Simulation summary

Crystal; Symmetry; Theory; abs. cross section per particle volume (small sphere in water, 400–700 nm) [μm²/μm³]; abs. cross section per particle volume (small sphere in water, 700–1350 nm) [μm²/μm³]
Mg4PdGa3; Pmm2; r²SCAN; 11; 2.7
Pd2HfGa; P63/mmc; r²SCAN; 12; 8.6
CaCuSn2; P2_1/m; r²SCAN; 15; 6.4
Sr2PdPt4Ge3; P-4m2; r²SCAN; 24; 6.7
BaZnGa2Si; Imm2; r²SCAN; 10; 5.3
Sc2MgGa; Fm-3m; r²SCAN; 17; 3.9
HoRh6Ge4; P-6m2; r²SCAN; 14; 4.5
LaPd6Au; P4/mmm; r²SCAN; 14; 5.9